r2SCAN+D3(BJ)-ATM run on VSe2 (space group R3m, #160) finished: unit cell volume (hexagonal axes, Z = 3) = 184.9 Å³
PET-MAD-S 1.6 (machine-learned potential) run on V2Al (space group Cmcm, #63) finished: unit cell volume = 165.6 Å³, number of formula units Z = 4
HSE06 hybrid DFT run on B3AlNAs3 (space group P3m1, #156) finished: unit cell volume = 108.9 Å³, number of atoms in the cell = 8
r2SCAN meta-GGA run on CrNi6Zn (space group P4/mmm) finished: unit cell volume (Z = 1) = 87.44 Å³, volume per atom = 10.93 Å³
DFT-LDA run on CuPd2In3 (space group P-3m1, #164) finished: unit cell volume = 98.64 Å³, number of formula units Z = 1
r2SCAN meta-GGA run on Ca3B2O4F4 (space group C2, #5) finished: unit cell volume = 319.3 Å³, number of atoms in the cell = 26, volume per atom = 12.28 Å³
SevenNet-l3i5+D3(BJ) (machine-learned potential) run on LiTiNO (space group Pmmn, #59) finished: unit cell volume (Z = 2) = 71.42 Å³
rev-vdW-DF2 run on TaRuN2 (space group P-6, #174) finished: unit cell volume (12 atoms) = 133.4 Å³
PET-OMat-S (machine-learned potential) run on YSc2In3N6 (space group P-3m1, #164) finished: unit cell volume = 153.7 Å³, number of formula units Z = 1
DFT (PBEsol) run on CaCdMo2O8 (space group I-4, #82) finished: unit cell volume = 301.1 Å³, number of formula units Z = 2
SevenNet-0 (machine-learned potential) run on Pb4ZnS4Se (space group R3m, #160) finished: unit cell volume (hexagonal axes) = 970.3 Å³, number of formula units Z = 3
r2SCAN+rVV10 run on Rb2As2P (space group Fmmm, #69) finished: unit cell volume = 1340 Å³, number of atoms in the cell = 40, volume per atom = 33.49 Å³
PET-OMat-S (machine-learned potential) run on CaZrWO6 (space group P312, #149) finished: unit cell volume = 125.9 Å³, number of formula units Z = 1
MACE-MPA-0+D3(BJ) (machine-learned potential) run on BaHfN2O8 (space group P-3m1, #164) finished: unit cell volume (Z = 1) = 163.9 Å³
r2SCAN meta-GGA run on CaRuSi (space group P4/nmm, #129) finished: unit cell volume = 120.1 Å³, number of formula units Z = 2, volume per atom = 20.01 Å³
PET-OMAD-S (machine-learned potential) run on Zr3Sc5Pb8 (space group Cm, #8) finished: unit cell volume = 777.1 Å³, number of atoms in the cell = 32, volume per atom = 24.28 Å³
r2SCAN meta-GGA run on Ba3PdAs2 (space group R-3m, #166) finished: unit cell volume (hexagonal axes) = 627.5 Å³, number of atoms in the cell = 18, volume per atom = 34.86 Å³
HSE06 hybrid DFT run on Y2VMoO6 (space group P21/c) finished: unit cell volume (20 atoms) = 232.6 Å³
MACE-MPA-0 (machine-learned potential) run on LuYAsSb (space group R3m) finished: unit cell volume (hexagonal axes) = 317.6 Å³, number of formula units Z = 3, volume per atom = 26.47 Å³
r2SCAN meta-GGA run on MgPtO3 (space group R-3, #148) finished: unit cell volume (hexagonal axes, 30 atoms) = 322.8 Å³, volume per atom = 10.76 Å³
r2SCAN+D3(BJ) run on Bi3TeS3 (space group Cm, #8) finished: unit cell volume (Z = 2) = 389.6 Å³
r2SCAN+U run on CuCo(SO4)2 (space group P2_1/c, #14) finished: unit cell volume = 276.0 Å³, number of formula units Z = 2, volume per atom = 11.50 Å³
PBEsol+D4 run on CsLiH2 (space group R3m, #160) finished: unit cell volume (hexagonal axes) = 212.2 Å³, number of formula units Z = 3, volume per atom = 17.68 Å³
PET-MAD-S 1.6 (machine-learned potential) run on GaAl6As5Bi2 (space group R3m, #160) finished: unit cell volume (hexagonal axes) = 1065 Å³, number of atoms in the cell = 42
SOGGA run on SrLu2S2H4 (space group I4/mmm, #139) finished: unit cell volume (Z = 2) = 251.3 Å³
MACE-MPA-0 (machine-learned potential) run on V2Co3Pt (space group Cmmm, #65) finished: unit cell volume (12 atoms) = 147.1 Å³
r2SCAN meta-GGA run on YPd2In (space group Fm-3m) finished: unit cell volume (Z = 4) = 308.2 Å³
CHGNet 0.3.0 (machine-learned potential) run on SiGe (space group Imm2) finished: unit cell volume (8 atoms) = 185.5 Å³
DFT (PBE) run on MoZn3 (space group Pm-3m, #221) finished: unit cell volume = 57.65 Å³, number of atoms in the cell = 4
r2SCAN+rVV10 run on KTcO4 (space group Pbcn, #60) finished: unit cell volume (Z = 4) = 408.0 Å³, volume per atom = 17.00 Å³
r2SCAN meta-GGA run on TaSiC2 (space group Pm, #6) finished: unit cell volume = 245.2 Å³, number of formula units Z = 5, volume per atom = 12.26 Å³
SevenNet-0 (machine-learned potential) run on CeS2 (space group P4/nmm) finished: unit cell volume = 126.0 Å³, number of atoms in the cell = 6